Calculated properties

[DFT-r2SCAN] SrHfO3 [Cmcm, #63], biaxial ε∥ = +2%, (001) plane: softest optical mode frequency at q = 0 (negative if unstable) = -72.09 cm⁻¹, direction-averaged optical dielectric constant = 4.080, isotropically averaged refractive index n(λ → ∞) = 2.020
[r2SCAN with HSE06 band edges] CuGeAsS [R3m, #160], H(i): E(+/0) - E_VBM = 0.37 eV, E_CBM - E(+/0) = 0.02 eV
[r2SCAN+rVV10] glassy Ta0.63Ti0.37O2.315 (remark: a learned potential made the glass): Cahill–Pohl κ_min at 300 K = 0.84 W/m-K, high-T Cahill-Watson-Pohl minimum thermal conductivity = 0.92 W/m-K, speed of sound (longitudinal) = 4.40 km s⁻¹, shear sound velocity = 2.40 km s⁻¹
[DFT-r2SCAN] SbO(AsO4) [C2/c, #15]: low-frequency dielectric constant = 8
[rVV10] Sn7GeAs8Se8 [P2, #3], pressure: 4 GPa (remark: without LO-TO splitting): highest optical phonon frequency at Γ = 271 cm⁻¹
[r2SCAN+rVV10] GePH4Cl3 [R3m]: theoretical density = 2.19 g/cm3, signed distance to the hull of all other phases (positive above) = 4 meV per atom, crystal binding energy relative to isolated atoms = 2.85 eV atom⁻¹
[r2SCAN+SOC] Hf2PtAl3 [Cmmm, #65], fixed Ti2PtAl3 cell: electronic density of states near the Fermi level (within about 0.2 eV) = 0.461 states/eV per atom
[DFT-r2SCAN] LiAgSe [Fddd]: valence-band separation Ev1 − Ev2 = 0.35 eV
[DFT-r2SCAN] La4In5 [P6_3/mcm, #193]: lanthanum 5d occupation number per atom = 2.3, occupied La 5d band center relative to the Fermi level = -1.65 eV, lanthanum 4f occupation number per atom = 0.1, occupied La 4f band center relative to the Fermi level = -0.97 eV, indium 5s occupation number per atom = 1.2, occupied In 5s band center relative to the Fermi level = -5.16 eV
[r2SCAN+rVV10] Sr3TaAs3O [Pnma, #62]: E_hull = 0.0 meV per atom, crystal binding energy relative to isolated atoms = 4.97 eV atom⁻¹, theoretical density = 5.15 g/cm3, ΔHf (incl. SOC) = -1.694 eV atom⁻¹
[DFT-r2SCAN] CaNi4In2 [I4/mcm, #140]: atomic volume = 16 Å^3/atom
[r2SCAN+U] V11Sb9O40 [P-1, #2]: calculated minimum vertical gap between the valence and conduction bands = 0.95 eV, calculated band gap with SOC = 0.79 eV
[DFT-r2SCAN] Zr2Pt4Zn3 [C2/m, #12]: shortest Zn–Zn bond length = 2.46 Å, shortest Pt–Zn distance = 2.69 Å, shortest Zr–Pt distance = 2.77 Å
[DFT-r2SCAN] Sr2Au4Ge3Sb [P-4m2, #115]: spectral position of the reflectivity minimum = 580 nm, reflectance at the dip minimum = 42 %
[DFT-r2SCAN] Ca8Mn3N8 [C2/m, #12] (remark: metallic, and in good metals electrons carry most of the heat): Pugh's ductility index (B/G) = 1.71, longitudinal elastic wave velocity (vl) = 6.59 km s⁻¹, transverse elastic wave velocity vt = 3.78 km s⁻¹, average sound velocity = 4.19 km s⁻¹, Debye temperature = 495 K, κ_min = 1.2 W/m-K
[DFT-r2SCAN] CsDy2CuS4 [Cmcm]: effective hole mass parallel to a = 1.1 mₑ, hole eff. mass (c direction) = 3.0 mₑ, b-axis hole mass mh,b = 6.2 mₑ
[PBEsol+SOC] NbCuNi [Pma2, #28]: electronic density of states near the Fermi level (within about 0.4 eV) = 1.325 states/eV per atom
[r2SCAN+rVV10] AlGePo [R-3m, #166]: electron effective mass mn* (density of states) = 0.064 mₑ, effective DOS Nc (T = 300 K) = 4.1e+17 cm⁻³, spacing of the two lowest CBs = 0.93 eV, mh = 0.22 mₑ, hole density-of-states effective mass = 0.38 mₑ, valence band effective density of states Nv at 300 K = 5.8e+18 cm⁻³
[DFT-HSE06] Mg3HgS4 [P-43m, #215], S(Hg): E(3+/2+) - E_VBM = 0.17 eV, E_CBM - E(3+/2+) = 2.81 eV, E(2+/+) - E_VBM = 0.46 eV, E_CBM - E(2+/+) = 2.52 eV, E(+/0) - E_VBM = 0.90 eV, E_CBM - E(+/0) = 2.08 eV
[MACE-MPA-0 (machine-learned potential)] YSc4GaN6 [P3m1]: E_form = -1.6 eV atom⁻¹
[DFT-r2SCAN] Sc2Ru5AlSi2 [P4/mbm, #127]: shortest Ru–Si distance = 2.33 Å, shortest Ru–Al distance = 2.61 Å, shortest Sc–Si distance = 2.72 Å
[r2SCAN+rVV10] GaAl2Te3 [C2/m, #12]: average on-site IFC (Ga) = 125 N/m, average on-site IFC (Al) = 133 N/m, average on-site IFC (Te) = 107 N/m
[DFT-r2SCAN] Ag5MgS4 [Immm, #71]: ħω_p (intraband, unscreened) = 2.65 eV, unscreened plasma energy (minimum over polarisation directions) = 2.12 eV, lowest plasmon frequency = 1.47 eV, energy width of the transparent range above the plasmon = 0.06 eV, fraction of incident sunlight absorbed by an opaque specimen = 73 %, VLT (10 nm film) = 76 %
[r2SCAN+rVV10] AuSn4(001) deposited on Bi2O2Se(112): shortest nearest-neighbour distance across the interface = 2.19 Å, interface dipole barrier = 0.649 eV
[DFT-r2SCAN] RbKSc2S4 [P-6m2, #187]: E_hull = 1 meV per atom, crystal binding energy relative to isolated atoms = 4.70 eV atom⁻¹, theoretical density = 3.01 g/cm3
[DFT-r2SCAN] BiNiIO6 [P-31c], at 600 K: cubic anharmonicity of the forces at classical thermal amplitudes as a percentage of the harmonic term = 20, four-phonon scattering as a percentage of all scattering of heat-carrying phonons = 13, 100 × κC/(κP + κC) = 19
[r2SCAN+rVV10] LiScIn2Cl6 [Fm-3m, #225]: ⟨q_Bader⟩(Li) = 0.91 e, ⟨q_Bader⟩(Sc) = 2.01 e, ⟨q_Bader⟩(In) = 0.85 e, ⟨q_Bader⟩(Cl) = -0.77 e
[DFT-r2SCAN] TaAs2 [C2/m, #12]: D(EF) with spin-orbit interaction = 0.07 per eV per atom
[r2SCAN+rVV10] In3AsSe3 [Pmn21], at 300 K: κL along a = 4.3 W/m-K, κ_lat (b axis) = 1.2 W/m-K, c-axis lattice thermal conductivity = 1.7 W/m-K
[DFT-r2SCAN] ZnBeSe2 [Pmn2_1, #31], at a temperature of 600 K: 50% thermal conductivity accumulation frequency = 50 cm⁻¹, 90% thermal conductivity accumulation frequency = 132 cm⁻¹
[r2SCAN with HSE06 band edges] YWB4 [Pbam, #55], Si(B), Wyck. 4h, x/a = 0.21, y/b = 0.81, z/c = 0.5: E(+/0) - E_VBM = 0.42 eV, E_CBM - E(+/0) = 0.01 eV
[DFT-r2SCAN] Li2PuMo2O10 [P-1, #2]: E_hull = 0.0 meV per atom, crystal binding energy relative to isolated atoms = 5.44 eV atom⁻¹, theoretical density = 4.49 g/cm3, ΔHf (incl. SOC) = -2.390 eV atom⁻¹